{"compound": "MoFe", "space_group": "Pm3̄m", "method": "rSCAN", "volume of the unit cell (Z = 1) [Å³]": 27.48}
{"compound": "LiGeSbTe₃", "space_group": "P3m1", "method": "HSE06 hybrid DFT", "volume of the conventional unit cell [Å³]": 166.9, "number of formula units Z": 1, "volume per atom [Å³]": 27.81}
{"compound": "CdRb₂F₄", "space_group": "I4/mmm", "method": "rMS-RPBEl", "unit cell volume [Å³]": 299.9, "number of atoms in the cell": 14, "volume per atom [Å³]": 21.42}
{"compound": "C7H3F2As", "space_group": "P21/m", "method": "r²SCAN+D3(BJ)", "volume of the conventional unit cell [Å³]": 346.0, "number of formula units Z": 2}
{"compound": "Pt₄Co", "space_group": "I4/mmm", "method": "DFT-LDA", "unit cell volume (10 atoms) [Å³]": 138.8, "volume per atom [Å³]": 13.88}
{"compound": "Zn₂HgO₃", "space_group": "Cc", "method": "r²SCAN+rVV10", "unit cell volume (144 atoms) [Å³]": 1889, "volume per atom [Å³]": 13.12}
{"compound": "Y2InSn2", "space_group": "P4/mbm", "method": "r2SCAN meta-GGA", "volume of the conventional unit cell [Å³]": 269.7, "number of atoms in the cell": 10}
{"compound": "Ru₂SrO₆", "space_group": "P3̄1m", "method": "HSE06 hybrid DFT", "unit cell volume (9 atoms) [Å³]": 121.9, "volume per atom [Å³]": 13.54}
{"compound": "GaAl₃La₄", "space_group": "Cm", "method": "MACE-MPA-0 (machine-learned potential)", "volume of the unit cell [Å³]": 466.3, "number of formula units Z": 2}
{"compound": "zircon-type titanium orthosilicate", "method": "r2SCAN meta-GGA", "unit cell volume (24 atoms) [Å³]": 232.3}
{"compound": "Mg₂N₂O₇", "space_group": "C2/m", "method": "GGA-PBEsol", "unit cell volume (22 atoms) [Å³]": 202.5, "volume per atom [Å³]": 9.204}
{"compound": "Rh3Te4", "space_group": "C2/m", "method": "GGA-PBEsol", "cell volume [Å³]": 300.2, "number of atoms in the cell": 14}
{"compound": "InGa3AlAs5", "space_group": "Imm2", "method": "SevenNet-0 (machine-learned potential)", "cell volume (20 atoms) [Å³]": 496.7}
{"compound": "Ga₇P₂N₂Sb₃", "space_group": "R3m", "method": "HSE06 hybrid DFT", "unit cell volume (hexagonal axes) [Å³]": 884.7, "number of atoms in the cell": 42}
{"compound": "Au₂Ti₄C₃", "space_group": "P3̄m1", "method": "r2SCAN meta-GGA", "unit cell volume (Z = 1) [Å³]": 114.3}
{"compound": "In₂YCsI₄Br₂", "space_group": "P1", "method": "GGA-PBEsol", "cell volume V [Å³]": 443.0, "number of atoms in the cell": 10}
{"compound": "Ga₂PdHf", "space_group": "Pnma", "method": "GGA-PBEsol", "unit cell volume [Å³]": 257.8, "number of formula units Z": 4}
{"compound": "YYbO₄", "space_group": "Cm", "method": "r2SCAN meta-GGA", "unit cell volume [Å³]": 149.3, "number of atoms in the cell": 12, "volume per atom [Å³]": 12.44}
{"compound": "Sn₄RhNi", "space_group": "P4/mmm", "method": "r2SCAN meta-GGA", "cell volume [Å³]": 123.7, "number of atoms in the cell": 6, "volume per atom [Å³]": 20.61}
{"compound": "SrSe₂", "space_group": "I4/mmm", "method": "MACE-MPA-0 (machine-learned potential)", "unit cell volume (Z = 2) [Å³]": 190.8}
{"compound": "In₃La", "space_group": "Pm3̄m", "method": "r2SCAN meta-GGA", "volume of the unit cell (Z = 1) [Å³]": 108.4, "volume per atom [Å³]": 27.09}
{"compound": "CoIr₂Ru", "space_group": "C2/m", "method": "GGA-PBE", "unit-cell volume (Z = 2) [Å³]": 108.0}
{"compound": "CuSr₂O₂ClI", "space_group": "I4mm", "method": "SevenNet-l3i5 (machine-learned potential)", "unit-cell volume [Å³]": 316.1, "number of atoms in the cell": 14, "volume per atom [Å³]": 22.58}
{"compound": "MnCdTe₂", "space_group": "Pmmm", "method": "GGA-PBEsol", "cell volume V (4 atoms) [Å³]": 100.7, "volume per atom [Å³]": 25.16}